r²SCAN+rVV10 gives TlPdI2Br6 in P1 an energy above hull of 97 meV/atom, a cohesive energy of 2.15 eV/atom, a density of 4.83 g/cm³ and a formation energy with spin-orbit coupling of -0.274 eV/atom.
r2SCAN predicts that Tb3Si2S8I in C2/c (T/K = 300) has a median free path (heat carriers) of 13 nm, a median speed (heat carriers) of 2.0 km/s and a median lifetime (heat carriers) of 5.8 ps.
RPA@r²SCAN gives strontium tungsten aluminum oxide (Sr2WAlO6) in Fm-3m a formation energy of -2.99 eV/atom.
HSE06 predicts that lithium barium phosphide (Li3BaP2) in C2/m has a calculated least direct gap of 1.19 eV and a calculated band gap with spin-orbit coupling of 1.03 eV.
LDA gives LiInCu4 in F-43m a density of states within about 0.2 eV of the Fermi level of 0.428 states/eV per atom.
rMS-RPBEl predicts that ordered Li3Sb0.5As0.5 in P4/mmm (superlattice, 1/1 stacking) has an electron effective mass of 0.34 m_e.
TASK gives F in Fmmm (4 GPa) an electron effective mass of 1.68 m_e.
r²SCAN+rVV10 gives H2ICl2 in C2/c a colour CIELAB (L*) of 30, a colour CIELAB (a*) of 8, a colour CIELAB (b*) of -12 and a colour CIELAB (C*) of 15.
r²SCAN+rVV10 shifted to the HSE06 gap gives La4N2Se3 in C2/c a calculated onset above band gap of 0.18 eV, an onset of direct absorption at 10 per μm of 3.35 eV, a direct absorption at 589 nm of 0.00 per μm and an efficiency of an ideal solar cell 0.5 μm thick by direct absorption of 10.4 %.
r²SCAN + spin-orbit coupling predicts that chromium aluminum boride (CrAlB4) in Immm has an orbital moments (spins along a, Cr) of -0.017 μB.
PBEsol gives a (010)-oriented surface of hafnium chromium nitride (Hf2CrN3) in Immm (8.9 Å slab) a work function of 2.79 eV.
r²SCAN+rVV10 gives C12H20Si2 in C2221 an electron density of states mass of 2.8 m_e, an effective density of conduction states at 300 K of 1.1e+20 per cm³, a distance to the next conduction band of 0.00 eV, a hole mass of 11 m_e, a hole density of states mass of 9.8 m_e and an effective density of valence states at 300 K of 7.6e+20 per cm³.
r²SCAN+rVV10 gives C14H14MnN10 in P-1 an energy above hull of 278 meV/atom, a cohesive energy of 4.87 eV/atom and a density of 1.65 g/cm³.
r2SCAN gives yttrium iron germanide (YFe6Ge6) in Cmcm a states at the Fermi level per eV per atom of its element (Y 4d) of 0.44, a states at the Fermi level per eV per atom of its element (Fe 3d) of 0.47, a states at the Fermi level per eV per atom of its element (Ge 4s) of 0.034 and a states at the Fermi level per eV per atom of its element (Ge 4p) of 0.15.
PBEsol gives tin oxide (SnO2) in P3221 a static dielectric constant of 8.2. Experimentally, SnO2 (cassiterite, P42/mnm) has a static permittivity of 14 (natural mineral grains).
r²SCAN+rVV10 predicts that CdAt2 in P-3m1 has a distance to the next valence band of 0.00 eV.
r2SCAN predicts that Ba2BiTaO6 in C2/m has an electron mass (at 4° from the normal to the ab plane) of 0.42 m_e, an electron mass (along b) of 0.48 m_e and an electron mass (at 4° from a) of 1.1 m_e.
r²SCAN+U predicts that MgNi2O3 in P-3m1 has a mean Bader basin volume (Mg) of 4.4 Å³, a mean Bader basin volume (Ni) of 8.4 Å³ and a mean Bader basin volume (O) of 11.3 Å³.
PET-OMat-S (machine-learned potential) gives beryllium cadmium zinc selenide (Be2CdZnSe4) in I-42m (remark: without LO-TO splitting) a highest zone-center phonon of 486 cm-1.
r2SCAN predicts that potassium lithium yttrium oxide (KLiY2O4) in Cmcm has a hole mass (along c) of 1.7 m_e, a hole mass (along a) of 5.9 m_e and a hole mass (along b) of 13 m_e.
r2SCAN predicts that Sr3La(CN2)2F5 in Cm has a largest longitudinal e of 0.56 C/m², a largest longitudinal d of 11.3 pC/N, a largest shear d of 24.0 pC/N, a size of hydrostatic d of 2.3 pC/N, a largest longitudinal g of 101 mV m/N and a largest thickness coupling k2 of 2.6 %.
HSE06 + spin-orbit coupling predicts that holes in silver magnesium tin selenide (Ag2MgSnSe4) in I-42m has a Seebeck coefficient at 600 K (doping 1e+18 per cm³) of 627 μV/K, a Seebeck coefficient at 600 K (doping 1e+19 per cm³) of 431 μV/K, a Seebeck coefficient at 600 K (doping 1e+20 per cm³) of 250 μV/K and a Seebeck coefficient at 600 K (doping 1e+21 per cm³) of 119 μV/K.
r²SCAN+U+rVV10 predicts that MnTeF2 in R-3m has a site moments (Mn) of 4.26 μB and a site moments (F) of 0.09 μB.
r2SCAN gives titanium vanadium carbide (Ti2VC2) in Cmcm a states at the Fermi level of 0.51 per eV per atom.